DFT results

C6N4 (P21/c) by r²SCAN+D3(BJ) => longest distance from C to its first shell of neighbours 1.418 Å